CaYCuSe2S (Cmcm), electrons / r2SCAN+SOC / Seebeck coefficient at 600 K (doping 1e+18 per cm³) -546 μV/K / Seebeck coefficient at 600 K (doping 1e+19 per cm³) -349 μV/K / Seebeck coefficient at 600 K (doping 1e+20 per cm³) -164 μV/K / Seebeck coefficient at 600 K (doping 1e+21 per cm³) -48 μV/K
InGa7N8 (Cm) / DFT (r2SCAN) (remark: without LO-TO splitting) / highest zone-center phonon 694 cm⁻¹